Q: What does DFT-r2SCAN give for Zr$_7$B$_3$ (R$\bar{3}$m)?
A: The total spin moment per formula unit is 0.00 μB.

Q: What does DFT-r2SCAN give for Y$_2$Ni$_3$MnGe$_4$ (P$\bar{4}$m2) (remark: other calculations of this phase find no net moment)?
A: The net moment per formula unit is 3.57 μB.

Q: What does r2SCAN+rVV10 give for B$_2$OS$_2$ (Cmcm)?
A: The magnetic moment is 0.00 μB/formula unit.

Q: What does r2SCAN+U+rVV10 give for zinc-blende CoO?
A: The total spin moment is 0.00 μB/formula unit.

Task: estimate the DFT-r2SCAN result for Ba$_3$PbV$_2$O$_8$ (Amm2) (remark: another spin order may be lower).
Answer: magnetic moment 2.00 μB per formula unit

Task: estimate the r2SCAN+rVV10 result for K$_2$NiTe (Cmcm).
Answer: total magnetic moment 0.00 μB per formula unit

Q: What does DFT-r2SCAN give for TiZnGe (P6$_3$/mmc)?
A: The total spin moment is 0.47 μB per formula unit.

Task: estimate the DFT-r2SCAN result for AgFeGeO4 (No. 180) (remark: another spin order may be lower).
Answer: magnetic moment 1.67 μB/formula unit

Q: What does DFT-r2SCAN give for NaLiMgGeO4 (Pc)?
A: The magnetic moment is 0.00 μB/formula unit.

Task: estimate the HSEsol result for Fe3Ir2PdNi6 (Pmm2) (remark: another spin order may be lower).
Answer: magnetic moment per formula unit 16.56 μB

Task: estimate the DFT-PBEsol result for LiPtGaAl (F$\bar{4}$3m).
Answer: total magnetic moment per formula unit 0.00 μB

Task: estimate the r2SCAN+U+rVV10 result for VI$_3$ (P6$_3$/mcm) (remark: the magnetic order is undecided).
Answer: M$_{tot}$ per f.u. 0.00 μB

Q: What does DFT-r2SCAN give for Sc3ReAu2 (P-3m1)?
A: The net moment is 0.00 μB/formula unit.

Q: What does r2SCAN+U give for Fe$_4$As$_2$O$_9$ (P321)?
A: The total spin moment per formula unit is 0.00 μB.

Task: estimate the optB88-vdW result for FeGe$_2$SeTe$_2$ (Immm) (remark: not the ground state).
Answer: magnetic moment per formula unit 3.78 μB

Task: estimate the RPBE result for K$_2$ReI$_4$Cl$_2$ (I4/mmm) (remark: another spin order may be lower).
Answer: magnetic moment 3.00 μB per formula unit

Task: estimate the DFT-HSE06 result for K4CdP2 (R-3m).
Answer: total spin moment per formula unit 0.00 μB

Q: What does vdW-DF-cx give for PbTi$_2$HfO$_6$ (R32) (remark: another spin order may be lower)?
A: The total magnetic moment per formula unit is 1.49 μB.

Task: estimate the DFT-r2SCAN result for LiPbO(OH) (Pmn2$_1$).
Answer: total magnetic moment 0.00 μB per formula unit

Task: estimate the DFT-PBEsol result for PdSnPo (P2$_1$3).
Answer: net magnetic moment 0.00 μB/formula unit

Q: What does DFT-r2SCAN give for RuO$_2$ (Pa$\bar{3}$)?
A: The total magnetic moment is 0.00 μB/formula unit.

Q: What does DFT-HSE06 give for Cs$_2$Fe$_4$Sb$_3$P (Amm2) (remark: another spin order may be lower)?
A: The net moment per formula unit is 10.0 μB.

Task: estimate the DFT-HSE06 result for Ba$_3$Tm$_2$S$_6$ (I4/mmm) (remark: 4f moments left out).
Answer: net magnetic moment 0.00 μB/formula unit

Q: What does WC give for W$_2$CoNi (P4/mmm) (remark: not the ground state)?
A: The total magnetic moment per formula unit is 0.44 μB.